Simulation summary

We ran r2SCAN+U on KMnCr2O8 (P-1, no. 2) and found that its net moment is 0.0 μB per atom.